When tetragonal La4ThSbTe4 (#87) (spin-orbit: if heavy) is calculated with Eliashberg theory (on r2SCAN's linear response, with PBEsol's spin-orbit correction), the superconducting transition temperature from isotropic Eliashberg theory is 0.2 K, the r2SCAN superconducting critical temperature from the anisotropic Eliashberg equations with any spin–orbit coupling (SOC) correction applied is 0.3 K, the electron-phonon coupling constant is 0.42, the Allen-Dynes logarithmic average frequency ωln (r2SCAN, any SOC correction included) is 9.1 meV, the Sommerfeld coefficient γ (r2SCAN, SOC-corrected where applicable) is 23.58 mJ/(mol K²) and the intrinsic London penetration depth from r²SCAN, with any correction for spin-orbit coupling is 54 nm.
When orthorhombic intermetallic Ba3Pd6In5 (#71) is calculated with isotropic Eliashberg theory in PBEsol, the superconducting transition temperature from isotropic Eliashberg theory is 0.4 K.